Computed values

| Compound | Space group | Method | Result |
|---|---|---|---|
| Ba3In7Sn4 | C2/m, #12 | r²SCAN | 5d-projected local density of states at the Fermi level per eV per barium atom 0.36; 5s-projected local density of states at the Fermi level per eV per indium atom 0.11; 5p-projected local density of states at the Fermi level per eV per indium atom 0.26; 5s-projected local density of states at the Fermi level per eV per tin atom 0.074; 5p-projected local density of states at the Fermi level per eV per tin atom 0.24 |
| MnNi4Cu3 | P2/c, #13 | r²SCAN | 3d-projected local density of states at the Fermi level per eV per manganese atom 0.27; 3d-projected local density of states at the Fermi level per eV per nickel atom 1.13; 3d-projected local density of states at the Fermi level per eV per copper atom 0.15 |
| YMg2Au2Zn2 | R-3m | r²SCAN | 4d-projected local density of states at the Fermi level per eV per yttrium atom 1.03; 5d-projected local density of states at the Fermi level per eV per gold atom 0.049; 3d-projected local density of states at the Fermi level per eV per zinc atom 0.008 |
| Ag2Zn7 | Cmcm, #63 | r²SCAN | 4d-projected local density of states at the Fermi level per eV per silver atom 0.028; 3d-projected local density of states at the Fermi level per eV per zinc atom 0.004 |